Computed values

Crystal, Symmetry, System, Method, Result, experiment
tetragonal ScTiAu4, P4/mmm, -, r2SCAN meta-GGA, electronic density of states at the Fermi level N(EF) 0.34 per eV per atom, -
Zn2SeS, P-4m2, "Al on Zn's site, in the growth that favours it most", r²SCAN with HSE06 band edges, charge-state +1 formation energy (EF at the VB maximum) -1.57 eV; charge-state 0 formation energy (EF at the VB maximum) 1.15 eV; charge-state -1 formation energy (EF at the VB maximum) 4.46 eV, -
tetragonal Hg4MnSe5, I-4, -, HSE06 hybrid DFT, theoretical bandgap 0.53 eV, -
tetragonal Pb3O4, P42/mbc, -, HSE06 hybrid DFT, theoretical bandgap 2.17 eV, band gap = 2.25 eV (red lead)